First-principles data

KNb₃O₈ (space group Cmcm); RPBE; ω_max(Γ) with LO-TO splitting 950 cm^-1
CdCl₂ (space group R-3m); BLYP (remark: it relaxed far from the starting structure); ω_max(Γ) with LO-TO splitting 211 cm^-1